{"compound": "orthorhombic GeS", "space_group": "Cmcm", "method": "r2SCAN+rVV10", "total moment μ_tot [μB per formula unit]": 0.00}
{"compound": "TiWCo3Al3", "space_group": "R-3m", "method": "r2SCAN", "remark": "another spin order may be lower", "total magnetic moment [μB/formula unit]": 4.48}
{"compound": "rhombohedral Ca4O3", "space_group": "R-3m", "method": "r2SCAN+rVV10", "magnetic moment [μB per formula unit]": 0.00}
{"compound": "rhombohedral CrVB4", "space_group": "R-3m", "method": "r2SCAN", "total magnetic moment per formula unit [μB]": 0.00}
{"compound": "orthorhombic BiZr", "space_group": "Cmcm", "method": "r2SCAN", "total spin moment [μB per formula unit]": 0.00}
{"compound": "cubic ReCrAcO6", "space_group": "F-43m", "method": "r2SCAN", "net moment per formula unit [μB]": 2.00}
{"compound": "orthorhombic Co10HfY", "space_group": "Pmmm", "method": "r2SCAN", "magnetic moment per formula unit [μB]": 15.39}
{"compound": "rhombohedral NiK2P2O6", "space_group": "R-3m", "method": "r2SCAN+U", "magnetic moment [μB per formula unit]": 0.00}
{"compound": "orthorhombic ZnAgCa3", "space_group": "Pmc21", "method": "r2SCAN", "total spin moment [μB/formula unit]": 0.00}
{"compound": "μ-Co7Ta6", "method": "r2SCAN+rVV10", "magnetic moment per formula unit [μB]": 0.00}
{"compound": "tetragonal TlPm3Ca3CSbN", "space_group": "P4mm", "method": "r2SCAN", "remark": "4f moments left out", "magnetic moment per formula unit [μB]": 0.00}
{"compound": "monoclinic HfScLi2N3", "space_group": "P2/m", "method": "r2SCAN", "magnetic moment [μB/formula unit]": 0.00}
{"compound": "rhombohedral Cs2MgC2O6", "space_group": "R-3m", "method": "HSE06+D3", "net magnetic moment [μB per formula unit]": 0.00}
{"compound": "Ag2Te", "space_group": "P212121", "method": "r2SCAN+rVV10", "magnetic moment per formula unit [μB]": 0.00}
{"compound": "NdHf3S6", "space_group": "Cmcm", "method": "r2SCAN+rVV10", "remark": "4f moments left out", "net moment per formula unit [μB]": 0.00}
{"compound": "monoclinic RbC2O2", "space_group": "C2/m", "method": "r2SCAN", "total magnetic moment per formula unit [μB]": 0.00}